First-principles data

With DFT-r2SCAN, we obtain for monoclinic SnGa$_{2}$Sc$_{8}$ (C2/m, monoclinic) an elastic stiffness constant C$_{46}$ of 8.2 GPa. With rVV10, we obtain for rhombohedral V$_{2}$MoS$_{6}$ (R$\bar{3}$, rhombohedral) (under uniaxial strain of +1.6% in the [11$\bar{2}$0] direction) a lowest optical-branch frequency at the BZ center (negative for an imaginary mode) of -56.59 cm^-1. Calculations on orthorhombic PdBa$_{2}$F$_{6}$ (Cmce, orthorhombic) with DFT-HSE06 yield a calculated band gap of 3.91 eV. With r2SCAN0, we obtain for delta-CsPbI3 (Pnma) a calculated band gap of 4.12 eV. Calculations on zincite (ZnO) with DFT-HSE06 yield an electron complexity factor (HSE06) of 1, a minimum eigenvalue of the electron effective mass tensor at the HSE06 level of 0.25 m₀, a HSE06 conduction-band effective mass in the heavy-mass direction of 0.26 m₀, an assured Fermi surface complexity factor for electrons from HSE06 of 1, an assured DOS mass m$_{d}$* for electrons from HSE06 of 0.25 m₀ and a smallest HSE06 direct gap between the first and second conduction bands near the band edge (up to 5 eV) of 4.61 eV. With DFT-r2SCAN, we obtain for Sn2Cd2SSe3 (R3m) a lowest optical-branch frequency at the BZ center (negative for an imaginary mode) of 35.95 cm^-1. Calculations on monoclinic FeV$_{4}$ (C2/m, monoclinic) with DFT-r2SCAN yield an ε$_{1}$ at 633 nm of -3.0 and an imaginary permittivity ε″ at 633 nm of 27. With r2SCAN+rVV10, we obtain for CaAg8Te6 (R-3) an EFG V$_{zz}$ (Ca) of 0.64 ×10²¹ V/m², a η$_{Q}$(Ca) of 0.00, a Ca quadrupolar coupling constant C$_{Q}$ (absolute value) of 0.627 MHz, a Ca NQR frequency ν$_{NQR}$ (highest line) of 0.134 MHz, an EFG V$_{zz}$ (Te) of -18.6 ×10²¹ V/m² and a η$_{Q}$(Te) of 0.54. Calculations on monoclinic AlH$_{2}$P$_{3}$O$_{10}$·2H$_{2}$O (P2/c, monoclinic) with r2SCAN+rVV10 yield an average Bader volume of Al of 3.1 Å³, an average Bader volume of H of 1.8 Å³, an average Bader volume of P of 2.8 Å³ and an average Bader volume of O of 16.3 Å³. Calculations on hexagonal Au$_{2}$PdMg$_{3}$La$_{3}$ (P$\bar{6}$2m, hexagonal) with DFT-r2SCAN yield an Im ε$_{inter}$ at ħω = 0.5 eV of 76, an Im ε$_{inter}$ at ħω = 0.75 eV of 43, an Im ε$_{inter}$ at ħω = 1 eV of 30, an Im ε$_{inter}$ at ħω = 1.25 eV of 23, an Im ε$_{inter}$ at ħω = 1.5 eV of 25 and an Im ε$_{inter}$ at ħω = 2 eV of 14. With DFT-r2SCAN, we obtain for monoclinic VTaGe$_{4}$ (C2/m, monoclinic) an elastic stiffness constant C$_{44}$ of 162 GPa, an elastic stiffness constant C$_{55}$ of 131 GPa, an elastic stiffness constant C$_{66}$ of 157 GPa, an elastic stiffness constant C$_{15}$ of -14.7 GPa, an elastic stiffness constant C$_{25}$ of -16.3 GPa and an elastic stiffness constant C$_{35}$ of 40.0 GPa. With r2SCAN+U, we obtain for triclinic Co$_{3}$O$_{2}$F$_{4}$ (P$\bar{1}$, triclinic) an elastic stiffness constant C$_{11}$ of 152 GPa, an elastic stiffness constant C$_{12}$ of 110 GPa, an elastic stiffness constant C$_{13}$ of 102 GPa, an elastic stiffness constant C$_{22}$ of 183 GPa, an elastic stiffness constant C$_{23}$ of 95.2 GPa and an elastic stiffness constant C$_{33}$ of 229 GPa. Calculations on glassy BCaAlO$_{x}$ (B:Ca:Al = 56:38:6) with r2SCAN+rVV10 (remark: a learned potential made the glass) yield a high-frequency dielectric constant ε$_{∞}$ of 2.70 and a static dielectric constant ε$_{0}$ of 8.79. Calculations on cubic Tc$_{8}$Mn$_{3}$Cd$_{2}$Cu$_{3}$O$_{24}$ (Pm$\bar{3}$, cubic) with r2SCAN+U (remark: the magnetic order is undecided) yield a total magnetic moment per atom of 0.15 μB per atom. Calculations on Li2MnV(PO4)2(OH)2 (P-1) with r2SCAN+U yield an electron band mass of 34.00 m₀. Calculations on orthorhombic BeCsF$_{3}$ (Pnma, orthorhombic) with DFT-r2SCAN yield a formation energy of -3.38 eV/atom. Calculations on monoclinic Mo$_{2}$SSe$_{2}$Te (Cm, monoclinic) with rVV10 yield a formation energy of -0.57 eV/atom. Calculations on pyrochlore Hf$_{2}$Eu$_{2}$O$_{7}$ with DFT-r2SCAN yield a bulk modulus K of 170 GPa. With PBEsol+DMFT, we obtain for monoclinic Nb$_{2}$AsP (Pc, monoclinic) a maximum dynamically screened moment of a d shell in the paramagnetic state of 0.035 μB and a max. instantaneous d moment of 1.725 μB. With DFT-r2SCAN, we obtain for rhombohedral Be$_{2}$Ni (R3m, rhombohedral) a G of 93.1 GPa and an E of 235 GPa. With DFT-PBEsol, we obtain for cubic CaGeF$_{6}$ (Fm$\bar{3}$m, cubic) a lowest optical-branch frequency at the BZ center (negative for an imaginary mode) of -28.06 cm^-1, an average high-frequency dielectric constant of 1.928, an orientationally averaged refractive index in the long-wavelength limit of 1.389 and a birefringence Δn (n$_{e}$ − n$_{o}$) of 0.000. With RPBE, we obtain for BiNiSe (P213) (remark: on (100)) a RPBE electric double-layer capacitance of 15.5 μF/cm² and a DFT-RPBE potential of zero charge (pzc) of -0.50 V. Calculations on trigonal N$_{2}$H$_{8}$ReF$_{6}$ (P$\bar{3}$m1, trigonal) with r2SCAN+rVV10 yield a Re quadrupolar coupling constant C$_{Q}$ (absolute value) of 192 MHz, a Re NQR frequency ν$_{NQR}$ (highest line) of 57.7 MHz, an EFG V$_{zz}$ (F) of 10.5 ×10²¹ V/m² and a η$_{Q}$(F) of 0.02. Calculations on tetragonal PdFe$_{7}$ (I4/mmm, tetragonal) with DFT-HSE06 (remark: doubtful: it includes the strain energy of another functional's geometry) yield a formation energy of -0.04 eV/atom.